Compound & Space group & System & Functional & Remark & Result \\
\hline
Y$_2$ScAg$_3$ & P4/mmm, tetragonal & - & r2SCAN & - & bulk modulus 77 GPa \\
BaSr2CaNi & P4/mmm & - & r2SCAN & - & magnetic moment 0.09 μB/atom \\
TaW$_5$Mo$_4$ & P4/mmm, tetragonal & (001)-plane biaxial strain: -1.5% & rSCAN & - & reflectance at 589 nm 59.10 %; refractive index at 589 nm 3.575; extinction coefficient at 589 nm 3.746; refractive index at 193 nm 1.247; extinction coefficient at 193 nm 3.491 \\
Mn3NiSi & P213 & - & r2SCAN & - & density 6.60 g/cm³; energy above competing phases 31 meV/atom; cohesive energy 4.13 eV/atom; states at Fermi level 0.44 per eV per atom \\
monoclinic Sr2CoReO6 & P2_1/c & - & r2SCAN+U & - & energy above hull 0.0 meV/atom; density 6.93 g/cm³; formation energy with spin-orbit coupling -2.427 eV/atom \\
Cu$_2$BeSiSe$_4$ & I$\bar{4}$2m, tetragonal & - & r2SCAN + SOC & The undoped crystal's own electrons and holes change the coefficient by 10 μV/K or more up to 10¹⁸ per cm³ at 900 K, and the second set's often at heavier doping and lower temperature too. Those values hang on the gap, and on giving electrons and holes the same relaxation time. r2SCAN usually makes a gap too narrow. HSE06 gives these bands a gap of 1.63 eV & undoped conductivity over relaxation time (a, 600 K) 0.00066 ×10¹⁸ per Ω m s; undoped conductivity over relaxation time (a, 900 K) 0.030 ×10¹⁸ per Ω m s; undoped conductivity over relaxation time (c, 600 K) 0.00041 ×10¹⁸ per Ω m s; undoped conductivity over relaxation time (c, 900 K) 0.016 ×10¹⁸ per Ω m s \\
SrZnAsF & P4/nmm, tetragonal & - & HSE06 & - & formation energy -2.03 eV/atom \\
P4/mmm MnGa(001) on P4/nmm PbClF(001) & - & - & r2SCAN+rVV10 & this method failed a lab check: work of separation & work of separation 0.63 J/m² \\
monoclinic K$_2$SnCl$_6$ & - & holes & r2SCAN + SOC & - & Seebeck coefficient at 300 K (doping 1e+18 per cm³) 733 μV/K; Seebeck coefficient at 300 K (doping 1e+19 per cm³) 535 μV/K; Seebeck coefficient at 300 K (doping 1e+20 per cm³) 337 μV/K; Seebeck coefficient at 300 K (doping 1e+21 per cm³) 145 μV/K \\
Y$_2$O$_2$Se & P6$_3$/mmc, hexagonal & - & r2SCAN & - & bulk over shear modulus 1.83; longitudinal sound speed 6.10 km/s; transverse sound speed 3.43 km/s; mean sound speed 3.81 km/s; Debye temperature 439 K; minimum lattice thermal conductivity 1.1 W/(m K) \\
SrZnHgAl$_2$ & Cmcm, orthorhombic & - & PBEsol & - & volume 21.4 Å³/atom \\
AgS$_2$IO$_8$ & C2/m, monoclinic & - & r2SCAN+rVV10 shifted to the HSE06 gap & - & refractive index at 589 nm (nearly perpendicular to the bc plane) 1.69; refractive index at 589 nm (along b) 2.04; refractive index at 589 nm (at 5° from c) 2.11 \\
Ca$_2$MgSbN & P4/mmm, tetragonal & - & HSE06 + SOC & - & undoped Seebeck coefficient (300 K) 36 μV/K; undoped Seebeck coefficient (600 K) 23 μV/K; undoped Seebeck coefficient (900 K) 19 μV/K \\
Ag$_2$N$_2$C$_2$SO & Pm, monoclinic & - & r2SCAN+D3(BJ) & - & formation energy -0.02 eV/atom \\
MgPdCuO4 & Imma & neutral Mg-on-Pd antisite, 28-atom cell & PBEsol+DMFT & - & largest lasting moment of a d shell in the paramagnet 0.943 μB; largest instantaneous moment of a d shell 1.109 μB \\
Rh$_5$Pt$_4$ & I4/mmm, tetragonal & - & r2SCAN & - & colour CIELAB (L*) 92; colour CIELAB (a*) 0.00; colour CIELAB (b*) 3; colour CIELAB (C*) 3 \\